First-principles data

Ge in Si(001) (strain −2.3%, Δμ_Sb = −0.33 eV) / DFT (r2SCAN) / surface energy 0.691 J/m² / clearing potential -1.01 eV / distance to a phase boundary 0.68 eV / segregation energy -0.0448 eV